Computed values

NiRh5Ta2 (space group Pbam, orthorhombic) was studied in r²SCAN, where its Ni quadrupolar coupling magnitude equals 1.89 MHz and its highest-frequency Ni NQR line equals 1.01 MHz.

AsCNbV (space group P63mc, hexagonal) was studied in r²SCAN, where its As quadrupolar coupling magnitude equals 50.2 MHz and its highest-frequency As NQR line equals 25.1 MHz.

CrNbO6V (space group P42nm, tetragonal) was studied in r2SCAN+U, where its Nb quadrupolar coupling magnitude equals 37.7 MHz, its highest-frequency Nb NQR line equals 6.25 MHz, its electric field gradient (EFG) Vzz at vanadium nuclei equals 7.61 ×10²¹ V/m², its EFG asymmetry parameter η at the V site equals 0.02, its V quadrupolar coupling magnitude equals 9.57 MHz and its highest-frequency V NQR line equals 2.05 MHz.

CsGaSb2 (space group C2/c) was studied in r2SCAN+rVV10, where its Ga quadrupolar coupling magnitude equals 5.52 MHz, its highest-frequency Ga NQR line equals 3.13 MHz, its electric field gradient (EFG) Vzz at antimony nuclei equals 25.5 ×10²¹ V/m², its EFG asymmetry parameter η at the Sb site equals 0.84, its Sb quadrupolar coupling magnitude equals 335 MHz and its highest-frequency Sb NQR line equals 90.8 MHz.

K3Na2O6Re (space group C2/m, monoclinic) was studied in r²SCAN, where its Re quadrupolar coupling magnitude equals 85.5 MHz and its highest-frequency Re NQR line equals 25.6 MHz.

Within r²SCAN, CuGa2Ir3Mg3 (space group P-62m, hexagonal) is found to have a Cu quadrupolar coupling magnitude of 34.9 MHz, a highest-frequency Cu NQR line of 17.4 MHz, an electric field gradient (EFG) Vzz at gallium nuclei of 4.12 ×10²¹ V/m², an EFG asymmetry parameter η at the Ga site of 0.00, a Ga quadrupolar coupling magnitude of 17.0 MHz and a highest-frequency Ga NQR line of 8.52 MHz.

C6H6LaNO8S (space group P-1, triclinic) was studied in r2SCAN+rVV10, where its La quadrupolar coupling magnitude equals 36.0 MHz, its highest-frequency La NQR line equals 7.69 MHz, its electric field gradient (EFG) Vzz at sulfur nuclei equals -2.00 ×10²¹ V/m², its EFG asymmetry parameter η at the S site equals 0.84, its S quadrupolar coupling magnitude equals 3.36 MHz and its highest-frequency S NQR line equals 1.87 MHz.

Within r²SCAN, NiRhScSi3 (space group I4/mmm, tetragonal) is found to have a Ni quadrupolar coupling magnitude of 11.6 MHz, a highest-frequency Ni NQR line of 5.78 MHz, an electric field gradient (EFG) Vzz at rhodium nuclei of 6.45 ×10²¹ V/m² and an EFG asymmetry parameter η at the Rh site of 0.00.

AuMg2Ni2Zn5 (space group P4/mbm, tetragonal) was studied in r²SCAN, where its Ni quadrupolar coupling magnitude equals 3.26 MHz and its highest-frequency Ni NQR line equals 1.88 MHz.

Ir2LaScTa (space group I-4m2, tetragonal) was studied in r²SCAN, where its Sc quadrupolar coupling magnitude equals 25.9 MHz, its highest-frequency Sc NQR line equals 5.55 MHz, its electric field gradient (EFG) Vzz at tantalum nuclei equals 16.7 ×10²¹ V/m², its EFG asymmetry parameter η at the Ta site equals 0.00, its Ta quadrupolar coupling magnitude equals 1284 MHz and its highest-frequency Ta NQR line equals 275 MHz.

Within r2SCAN+U, Bi2NiPdO6 (space group P21/c) is found to have a Ni quadrupolar coupling magnitude of 5.13 MHz and a highest-frequency Ni NQR line of 2.83 MHz.

Within r²SCAN, Al2FeHf3Zr3 (space group P-62m, hexagonal) is found to have a Zr quadrupolar coupling magnitude of 37.4 MHz, a highest-frequency Zr NQR line of 10.9 MHz, an electric field gradient (EFG) Vzz at iron nuclei of 7.80 ×10²¹ V/m², an EFG asymmetry parameter η at the Fe site of 0.00, an electric field gradient (EFG) Vzz at aluminum nuclei of 3.03 ×10²¹ V/m² and an EFG asymmetry parameter η at the Al site of 0.01.

Mg3IrPd2Ga3 (space group P-62m) was studied in r²SCAN, where its Ga quadrupolar coupling magnitude equals 30.0 MHz and its highest-frequency Ga NQR line equals 15.2 MHz.

Within r²SCAN, GaInS2 (space group I4/mcm, tetragonal) is found to have a Ga quadrupolar coupling magnitude of 6.84 MHz, a highest-frequency Ga NQR line of 3.42 MHz, an electric field gradient (EFG) Vzz at sulfur nuclei of -5.63 ×10²¹ V/m², an EFG asymmetry parameter η at the S site of 0.42, a S quadrupolar coupling magnitude of 9.44 MHz and a highest-frequency S NQR line of 4.86 MHz.

CsLiNpO3 (space group Cmcm, orthorhombic) was studied in r2SCAN+U, where its Li quadrupolar coupling magnitude equals 0.149 MHz and its highest-frequency Li NQR line equals 0.084 MHz.

Within r2SCAN+rVV10, Bi4Ce3Pd3 (space group I-43d, cubic) is found to have a Bi quadrupolar coupling magnitude of 306 MHz and a highest-frequency Bi NQR line of 51.0 MHz.

Al2CaSe4 (space group Cccm, orthorhombic) was studied in r2SCAN+rVV10, where its Al quadrupolar coupling magnitude equals 3.36 MHz and its highest-frequency Al NQR line equals 0.980 MHz.

Within r2SCAN+rVV10, NbHTeS (space group R3m) is found to have a H quadrupolar coupling magnitude of 0.045 MHz, a highest-frequency H NQR line of 0.034 MHz, an electric field gradient (EFG) Vzz at tellurium nuclei of -7.49 ×10²¹ V/m², an EFG asymmetry parameter η at the Te site of 0.00, an electric field gradient (EFG) Vzz at sulfur nuclei of -2.16 ×10²¹ V/m² and an EFG asymmetry parameter η at the S site of 0.00.

Pd3BiSb2 (space group Cmcm) was studied in r²SCAN, where its Sb quadrupolar coupling magnitude equals 45.4 MHz and its highest-frequency Sb NQR line equals 13.3 MHz.

NSb3Zr5 (space group P63/mcm, hexagonal) was studied in r²SCAN, where its N quadrupolar coupling magnitude equals 0.310 MHz and its highest-frequency N NQR line equals 0.233 MHz.

Al2CaF2O8Sr5 (space group Fmm2, orthorhombic) was studied in r²SCAN, where its Al quadrupolar coupling magnitude equals 5.73 MHz, its highest-frequency Al NQR line equals 1.71 MHz, its electric field gradient (EFG) Vzz at fluorine nuclei equals -0.99 ×10²¹ V/m² and its EFG asymmetry parameter η at the F site equals 0.22.

CaInSb (space group I4/mmm, tetragonal) was studied in r2SCAN+rVV10, where its In quadrupolar coupling magnitude equals 89.2 MHz, its highest-frequency In NQR line equals 14.6 MHz, its electric field gradient (EFG) Vzz at antimony nuclei equals 17.6 ×10²¹ V/m², its EFG asymmetry parameter η at the Sb site equals 0.00, its Sb quadrupolar coupling magnitude equals 231 MHz and its highest-frequency Sb NQR line equals 69.3 MHz.

CaGe2PdPt (space group P4/nmm, tetragonal) was studied in r²SCAN, where its Pd quadrupolar coupling magnitude equals 71.5 MHz and its highest-frequency Pd NQR line equals 21.5 MHz.

Within r²SCAN, AlGa6In2 (space group Cmmm, orthorhombic) is found to have an Al quadrupolar coupling magnitude of 3.70 MHz and a highest-frequency Al NQR line of 1.10 MHz.

Within r²SCAN, TiPdPt6 (space group P4/mmm) is found to have a Pd quadrupolar coupling magnitude of 47.4 MHz and a highest-frequency Pd NQR line of 14.2 MHz.

CsLu2Cu3Se5 (space group Cmcm) was studied in r²SCAN, where its Lu quadrupolar coupling magnitude equals 501 MHz and its highest-frequency Lu NQR line equals 105 MHz.

Au5Mg2Pd (space group Pbam, orthorhombic) was studied in r²SCAN, where its Pd quadrupolar coupling magnitude equals 69.4 MHz and its highest-frequency Pd NQR line equals 20.8 MHz.

Within r²SCAN, AsHfPd (space group I4/mmm, tetragonal) is found to have an As quadrupolar coupling magnitude of 44.8 MHz and a highest-frequency As NQR line of 22.4 MHz.

CeCl6Fr2 (space group P-3m1, trigonal) was studied in r2SCAN+U, where its Cl quadrupolar coupling magnitude equals 7.80 MHz and its highest-frequency Cl NQR line equals 3.96 MHz.

AsBa2MgSb (space group Cmc21, orthorhombic) was studied in r2SCAN+rVV10, where its Sb quadrupolar coupling magnitude equals 114 MHz, its highest-frequency Sb NQR line equals 34.2 MHz, its electric field gradient (EFG) Vzz at arsenic nuclei equals 8.72 ×10²¹ V/m², its EFG asymmetry parameter η at the As site equals 0.60, its As quadrupolar coupling magnitude equals 65.6 MHz and its highest-frequency As NQR line equals 34.7 MHz.

Within r²SCAN, Ag2AlMgS4 (space group I-4, tetragonal) is found to have an Al quadrupolar coupling magnitude of 0.320 MHz, a highest-frequency Al NQR line of 0.096 MHz, an electric field gradient (EFG) Vzz at sulfur nuclei of -4.23 ×10²¹ V/m², an EFG asymmetry parameter η at the S site of 0.28, a S quadrupolar coupling magnitude of 7.10 MHz and a highest-frequency S NQR line of 3.60 MHz.

Within r²SCAN, CaGa2Pt4 (space group P42/mnm, tetragonal) is found to have a Ga quadrupolar coupling magnitude of 33.5 MHz and a highest-frequency Ga NQR line of 16.7 MHz.